At the r2SCAN shifted to the HSE06 gap level, Sr₃P₆O₆N₈ (P3̄) shows a refractive index for 589 nm light polarised normal to the c axis of 1.88 and a RI at 589 nm (along c) of 1.87. At the HSE06 hybrid DFT level, Zn₂ZrN₂ (P3̄m1) shows a lowest zone-centre optic mode frequency (negative when imaginary) of 47.09 cm⁻¹. At the r2SCAN meta-GGA level, InAlSb2 (P-4m2) shows a high-frequency dielectric constant ε∞ (r2SCAN) of 11.98. According to r2SCAN meta-GGA, TaGaAs (P4/nmm) has an electronic density of states N(EF) with SO coupling of 0.36 per eV per atom.